According to r²SCAN+rVV10, C₁₂H₁₂Cl₂N₂Pt (C2/c) has a density of states effective mass for electrons of 6.3 m_0, an electron effective density of states (Nc) at 300 K of 4e+20 per cm³, an energy difference between the first and second conduction bands of 0.04 eV, a hole effective mass m_p* of 18 m_0, a density of states effective mass of holes of 13 m_0 and an effective density of states at the valence band edge at 300 K of 1.2e+21 per cm³.

At the r2SCAN meta-GGA level, Fr₄KLiGa₂F₁₂ (R-3m) shows a density of states effective mass for electrons of 0.42 m_0, an electron effective density of states (Nc) at 300 K of 6.7e+18 per cm³, an energy difference between the first and second conduction bands of 1.65 eV, a hole effective mass m_p* of 31 m_0, a density of states effective mass of holes of 26 m_0 and an effective density of states at the valence band edge at 300 K of 3.4e+21 per cm³.

At the r2SCAN meta-GGA level, AgPd₂F₆ (P4₂/mnm) shows a density of states effective mass for electrons of 1.6 m_0, an electron effective density of states (Nc) at 300 K of 5.3e+19 per cm³, an energy of the next same-spin conduction band above the lowest conduction band of 0.00 eV, a hole effective mass m_p* of 4.5 m_0, a density of states effective mass of holes of 8.9 m_0 and an effective density of states at the valence band edge at 300 K of 6.7e+20 per cm³.

According to r²SCAN+U, Rb₂GaWF₆ (Fm-3m) has a density of states effective mass for electrons of 5.5 m_0, an electron effective density of states (Nc) at 300 K of 3.2e+20 per cm³, an energy of the next same-spin conduction band above the lowest conduction band of 0.13 eV, a density of states effective mass of holes of 34 m_0, an effective density of states at the valence band edge at 300 K of 5e+21 per cm³ and an E(VB) − E(VB−1) in the spin channel of the valence-band maximum of 0.00 eV.